{"compound": "GeK₄O₄", "space_group": "P-1, no. 2", "method": "r²SCAN", "mean K Bader volume [Å^3]": 20.0, "mean Ge Bader volume [Å^3]": 8.6, "mean O Bader volume [Å^3]": 18.7}
{"compound": "O₂Sr", "space_group": "Cmcm, no. 63", "system": "+1% biaxial strain in the (001) plane", "method": "PBEsol", "static relative permittivity": 7}
{"compound": "Al2Sn(BO3)2F2", "space_group": "I41/amd", "method": "r²SCAN with spin–orbit coupling", "spin splitting ΔEVB [meV]": 0.00, "α (VB spin splitting) [eV Å]": 0.00, "SOC-induced conduction-band spin splitting [meV]": 0.00, "linear spin-splitting coefficient of the conduction band [eV Å]": 0.00}
{"compound": "Hf6NO", "space_group": "R-3", "method": "SevenNet-l3i5 (machine-learned potential)", "volume per atom [Å³ per atom]": 17}
{"compound": "Ag₃Ni₃Sn₂", "space_group": "P4mm, no. 99", "method": "PET-OMat-S (machine-learned potential)", "remark": "doubtful: it relaxed to a cell whose proportions differ from the given one's by over 8%; without LO-TO splitting", "top zone-centre optical mode [cm⁻¹]": 207}
{"compound": "Co₃Nb", "space_group": "Fm-3m, no. 225", "system": "on the lattice of NbCu3", "method": "MACE-MPA-0 (machine-learned potential)", "elastic stiffness coefficient c11 [GPa]": 125.9, "elastic stiffness coefficient c12 [GPa]": 148.5, "elastic stiffness coefficient c44 [GPa]": 87.56}
{"compound": "amorphous SiO2/largely crystalline HfO2 with an oxide layer of 50% Mg and 50% Nb, at 10.9×10¹⁴ cations/cm²", "method": "r²SCAN", "remark": "a learned potential made the glass; this method failed its lab check", "shift in threshold voltage [V]": -0.160, "additional thickness [angstrom]": 3.581, "formation energy per cation from the crystalline oxide [eV]": -0.017}
{"compound": "C₇Ge", "space_group": "P-43m, no. 215", "method": "HSE12+SOC", "remark": "doubtful: it includes the strain energy of another functional's geometry", "enthalpy of mixing ΔH_mix with respect to pure Fd-3m germanium and Fd-3m carbon [meV/atom]": 744.6}
{"compound": "C₆H₄ClNO₂", "space_group": "P1, no. 1", "system": "at 2 GPa", "method": "HSE06+D3(BJ)", "lowest optical phonon frequency at Γ (imaginary shown as negative) [cm⁻¹]": 74.01}
{"compound": "B₂Ga₂P₃Sb", "space_group": "R3m, no. 160", "method": "r²SCAN0", "calculated min. direct gap [eV]": 2.231}
{"compound": "GeMnSc", "space_group": "Pnma, no. 62", "method": "r²SCAN", "number of 3d electrons per scandium atom in filled states": 1.9, "normalized first moment of the occupied Sc 3d projected density of states about EF [eV]": -1.92, "number of 3d electrons per manganese atom in filled states": 5.6, "normalized first moment of the occupied Mn 3d projected density of states about EF [eV]": -3.03, "number of 4s electrons per germanium atom in filled states": 1.4, "normalized first moment of the occupied Ge 4s projected density of states about EF [eV]": -9.21}
{"compound": "F₆In₂Si(013) surface", "space_group": "Fmmm, no. 69", "system": "In termination above F, F and SiF₂", "method": "r²SCAN+rVV10", "surface energy σ [J/m²]": 0.2}
{"compound": "CdHgO₂", "space_group": "C2/m, no. 12", "system": "Li at the Hg position, in equilibrium with the phases into which the crystal would decompose", "method": "r²SCAN with HSE06 band edges", "remark": "The perfect crystal gains by a distortion that a defect or a carrier set off in another calculation, so it is probably unstable at 0 K, and these numbers are for the undistorted form", "defect formation energy of the +2 charge state for EF at the valence band edge [eV]": 0.79, "defect formation energy of the -1 charge state for EF at the valence band edge [eV]": 2.99}
{"compound": "Br₆Cs₃Pu", "space_group": "P2₁/c, no. 14", "method": "r²SCAN+U", "average net Bader charge per Cs atom [e]": 0.86, "average net Bader charge per Pu atom [e]": 1.96, "average net Bader charge per Br atom [e]": -0.76}
{"compound": "Au₉Ca₃Cu₂", "space_group": "Immm, no. 71", "method": "r²SCAN", "volume per atom [Å³ per atom]": 20}
{"compound": "AgPdSb₂Sr", "space_group": "I-4m2, no. 119", "method": "r²SCAN+rVV10", "calculated Eg (with SOC) [eV]": 0.00}
{"compound": "Yb(H2PO2)3", "space_group": "C2/m", "method": "HSE06", "calculated Eg (monolayer) [eV]": 4.85}
{"compound": "AlAuLa₄", "space_group": "P2₁/m, no. 11", "method": "r²SCAN", "volume-normalised absorption cross-section of a small spherical particle in water over 400–700 nm [μm²/μm³]": 19, "volume-normalised absorption cross-section of a small spherical particle in water over 700–1350 nm [μm²/μm³]": 4.1}
{"compound": "spinel CoFe2O4", "space_group": "Fd-3m", "method": "GW (G₀W₀@HSE06)", "calculated Eg^dir [eV]": 3.30, "calculated Eg (with SOC) [eV]": 2.40, "energy separation between the spin-up and spin-down valence band maxima [eV]": 0.91, "energy separation between the spin-up and spin-down conduction band minima [eV]": 2.13, "spectral weight of the quasiparticle peak at the VBM": 0.75, "Z(CBM)": 0.74}
{"compound": "InOSe₂Y", "space_group": "P4/nmm, no. 129", "method": "PBEsol", "volume per atom [Å³ per atom]": 21}
{"compound": "Mg₇Zr", "space_group": "P-6m2, no. 187", "method": "r²SCAN", "ħω_p (intraband, unscreened) [eV]": 4.09, "lowest bare plasma energy over all polarisations [eV]": 3.90, "lowest plasmon energy [eV]": 11.66, "plasmonic quality factor −ε1/ε2 at 633 nm": 0.69, "solar absorptivity of the opaque material [%]": 31, "visible light transmittance of a 10 nm film [%]": 24}
{"compound": "Ba₂CoGe₄Ni₄(001) surface", "space_group": "C2/m, no. 12", "method": "r²SCAN", "surface energy σ [J/m²]": 0.5}
{"compound": "calcite-type CO₃Zn", "method": "r²SCAN", "Fröhlich α (electrons)": 2.91, "polaron binding energy for electrons [meV]": 171, "electron effective mass including polaronic renormalisation [m_0]": 1.3, "valence-band Fröhlich constant": 5.16, "Eb (hole polaron) [meV]": 315, "effective longitudinal optical phonon frequency [meV]": 57}
{"compound": "Cu₂SSe₂Sn", "space_group": "Cmc2₁, no. 36", "method": "PET-MAD-S 1.6 (machine-learned potential)", "lowest optical phonon frequency at Γ (imaginary shown as negative) [cm⁻¹]": 45.33, "orientation-averaged phonon thermal conductivity at 300 K [W/(m·K)]": 4.648, "average κL at 300 K (isotopically pure) [W/(m·K)]": 4.696}